{"compound": "FLi3Po", "space_group": "Pm-3m, no. 221", "method": "HSE06", "volume of the unit cell (Z = 1) [Å³]": 78.35}
{"compound": "AuCuLa2", "space_group": "Amm2, no. 38", "method": "PET-MAD-S 1.6 (machine-learned potential)", "volume of the unit cell (Z = 2) [Å³]": 209.4}